Computed values

Calculations on barite-type BaCrO$_{4}$ with GGA-PBEsol yield a cell volume (24 atoms) of 360.0 Å³. With r²SCAN, we obtain for Ca3CrN4 (Pbca) a cell volume of 937.0 Å³ and a number of formula units Z of 8. With PBE+U, we obtain for BaCrAlO4 (C2) a unit-cell volume (28 atoms) of 441.3 Å³. With r²SCAN, we obtain for orthorhombic BaMgTe$_{2}$O$_{7}$ (Ama2, No. 40) a cell volume of 621.3 Å³ and a number of formula units Z of 4. With PBEsol+D3(BJ), we obtain for cubic GeF$_{4}$ (I-43m, No. 217) a unit cell volume (10 atoms) of 150.1 Å³ and a volume per atom of 15.01 Å³. Calculations on trigonal LiRhS$_{2}$ (P-3m1, No. 164) with r²SCAN yield a unit cell volume of 62.57 Å³ and a number of atoms in the cell of 4. With r²SCAN, we obtain for tetragonal BaPd$_{2}$P$_{2}$ (P4/mmm, No. 123) a volume of the conventional unit cell of 104.8 Å³ and a number of atoms in the cell of 5. With HISS, we obtain for monoclinic BaCu$_{2}$Ge (C2/m, No. 12) a unit cell volume of 179.0 Å³, a number of formula units Z of 2 and a volume per atom of 22.38 Å³.